Calculated properties

We ran r2SCAN+rVV10 on Bi₄Se₃ (0001) on SrCaSn (001) (remark: this method failed a lab check: work of separation) and found that its W_sep is 1.26 J/m².
When Ca₃AlP₃ in Cmce is calculated with r2SCAN, the shear modulus G is 30.3 GPa, the Young modulus is 77.6 GPa, the ν is 0.28, the density is 2.44 g/cm³, the bulk modulus is 58.4 GPa and the Ranganathan–Ostoja-Starzewski anisotropy index is 0.41.
We ran r2SCAN on CeCoGe in P4/nmm and found that its shear modulus G is 30.5 GPa, its Young modulus is 80.0 GPa, its ν is 0.31, its density is 7.68 g/cm³, its bulk modulus is 70.4 GPa and its Ranganathan–Ostoja-Starzewski anisotropy index is 2.6.
When a neutral vanadium monovacancy in Ca₄VO₅ in I4/m (vanadium-rich environment) is calculated with r2SCAN+U, the defect formation energy is 1.41 eV.
When SrIrO₃ in R3̄c is calculated with r2SCAN, the net spin magnetic moment including spin–orbit interaction is 0.51 μB per formula unit.
We ran PBEsol+DMFT on the (1 1 0) facet of Sc₂RuIn in P4/mmm (4.6 Å thick) and found that its long-time d-shell moment in the paramagnet (maximum over sites) is 0.030 Bohr magnetons, its highest instantaneous on-site magnetic moment of the d electrons is 1.473 Bohr magnetons and its quasiparticle mass enhancement factor m*/m_b is 1.035.
When Ca3CuNi2(PO4)4 in C2/c is calculated with r2SCAN+U, the average volume per atom is 12.2 Å3/atom.
We ran r2SCAN+rVV10 on Ag₁₈Bi₅GaSe₁₈ in P3 (non-spin-polarized) and found that its ΔH_f is -0.20 eV atom⁻¹.
When Tm₂Ni₂Sn in P4/mbm is calculated with r2SCAN, the nickel electric field gradient (V_zz) is 7.98 ×10²¹ V/m², the asymmetry parameter of the electric field gradient at Ni is 0.35, the abs(C_Q) for Ni is 31.3 MHz, the highest nuclear quadrupole resonance frequency of nickel is 16.0 MHz, the tin electric field gradient (V_zz) is 10.6 ×10²¹ V/m² and the asymmetry parameter of the electric field gradient at Sn is 0.00.
We ran r2SCAN+rVV10 on amorphous Ge₃₈Se₆₂ (remark: a learned potential made the glass) and found that its density is 4.409 g/cm³, its Young modulus is 21.789 GPa, its average atomic coordination is 2.713, its average bond length is 2.398 Å and its energy of formation ΔE_f is -0.187 eV atom⁻¹.
We ran r2SCAN+rVV10 shifted to the HSE06 gap on Cs₂AgPdCl₅ in P4/mmm and found that its ordinary index n_o at 589 nm (E ⊥ c) is 2.66 and its n (E ∥ c, λ = 589 nm) is 1.91.
When Na₅AgS₃ in C2/c is calculated with r2SCAN, the r2SCAN band gap without spin-orbit coupling is 1.99 eV.
We ran r2SCAN+SOC on CuHg₂GaTe₄ in I4̄2m (remark: The undoped crystal's own electrons and holes change the coefficient by 10 μV/K or more up to 10¹⁹ per cm³ at 300 K, up to 10¹⁹ at 600 K and up to 10²⁰ at 900 K, and the second set's often at heavier doping and lower temperature too. Those values, of which some even have their sign reversed, hang on the gap, and on giving electrons and holes the same relaxation time. r2SCAN usually makes a gap too narrow) and found that its intrinsic S at room temperature (DOS scattering model) is -88 uV/K, its intrinsic S at T = 600 K (DOS scattering model) is -57 uV/K and its intrinsic S at T = 900 K (DOS scattering model) is -44 uV/K.
When Be4Zn2Se5Te in P3m1 (+0.5% biaxial strain in the (0001) plane) is calculated with GW (G₀W₀@HSE06), the calculated direct gap E_g,dir is 3.476 eV.
We ran r2SCAN on Sc2MgRh5B2 in P4/mbm and found that its mean imaginary part of the interband dielectric function from 800 to 2500 nm is 26.
We ran r2SCAN on LaRhPdP2 in P4/nmm and found that its reflectivity (450 nm) is 38 %, its reflectivity (550 nm) is 37 %, its reflectivity (633 nm) is 46 % and its reflectivity (650 nm) is 48 %.
We ran HSE06 on KCoCrF₆ in P1̄ and found that its calculated VBM–CBM gap is 4.15 eV.
We ran r2SCAN on double perovskite Sr₂CaTeO₆ and found that its static dielectric constant ε_0 is 13.0.
We ran r2SCAN on CaAuAs in P-6m2 (+1.2% uniaxial strain along [1-100]) and found that its lattice constant a is 4.393 Å, its c lattice constant is 4.144 Å, its density is 7.550 g/cm³, its avg. NN distance r_NN is 2.764 Å, its min. Au–1NN distance is 2.522 Å and its maximum first-shell bond length around gold is 2.526 Å.
We ran r2SCAN on SrEuCmNbO6 in P-1 (remark: One compound that might be among its lowest competing phases, Eu5Cm11O24 (structure by analogy, space group P1, with 40 atoms in its primitive cell), went uncalculated, so the energy above the hull may be too low) and found that its E_above_hull is 10 meV/atom.
When Rb₂BeSe₂ in Ibam is calculated with r2SCAN+rVV10, the n-type DOS effective mass is 0.28 m0, the CB effective density of states at room temperature is 3.7e+18 per cm³, the energy separation between the two lowest conduction bands is 0.95 eV, the hole effective mass is 1.6 m0, the hole DOS mass m_dh is 1.8 m0 and the VB effective density of states at room temperature is 5.9e+19 per cm³.
When Al on Si's site in K2NiF4-type Ca2SiO4 in I4/mmm (in the growth that favours it most) is calculated with r2SCAN with HSE06 band edges (remark: further charges may be stable), the formation energy ΔE_f with the Fermi level at the center of the bandgap is -2.35 eV.
We ran r2SCAN+D4 on Bi2GeS4 in R-3m and found that its average volume per atom is 24.6 Å3/atom.
When PbIn₂SnCl₆ in R3 is calculated with r2SCAN+rVV10, the avg. Bader charge (Pb) is 1.30 e, the avg. Bader charge (In) is 0.80 e, the avg. Bader charge (Sn) is 1.32 e and the avg. Bader charge (Cl) is -0.70 e.